DFT results

According to LDA, ZrAl2Si2 (P-3m1) has a calculated band gap of 0.00 eV.

According to r2SCAN+U, the (101) face of Rb2KNiF6 (I4/mmm) (top layer a half layer of K, then Rb) has an outer atoms move out from slab middle (K) of 0.05 Å.

At the r2SCAN + SOC level, electron carriers in ordered GeSe1.5S0.5 (Cm) shows a Seebeck coefficient at 900 K (doping 1e+18 per cm³) of -560 μV/K, a Seebeck coefficient at 900 K (doping 1e+19 per cm³) of -363 μV/K, a Seebeck coefficient at 900 K (doping 1e+20 per cm³) of -180 μV/K and a Seebeck coefficient at 900 K (doping 1e+21 per cm³) of -80 μV/K.

At the r2SCAN+U level, the (001) face of InCrO4 (Cmcm) (top layer a half layer of In, then O) shows a moment within spheres of topmost atoms (Cr) of 0.00 μB.

According to r²SCAN, Na4Al3Ge3O12Br (P-43n) has a quadrupole coupling size (Al) of 0.151 MHz, a highest NQR line (Al) of 0.045 MHz, a field gradient Vzz (Ge) of 0.43 ×10²¹ V/m², a field gradient's asymmetry (Ge) of 0.00, a quadrupole coupling size (Ge) of 2.03 MHz and a highest NQR line (Ge) of 0.338 MHz.

According to r2SCANh, LiNb(BO3)2 (R-3) has a calculated least direct gap of 4.72 eV, a calculated band gap with spin-orbit coupling of 4.71 eV, a density of 3.70 g/cm³ and an energy above competing phases of 73 meV/atom.

According to r²SCAN, the (100) face of Sr2ZnReO6 (I4/m) has a surface energy of 0.92 J/m².

At the r2SCAN with HSE06 band edges level, N on Si's site in SrSi7N10 (Pc) (site 2a at 0.65 0.38 0.28) (remark: further charges may be stable) shows an emission width at 300 K (electron capture at charge 0) of 0.66 eV.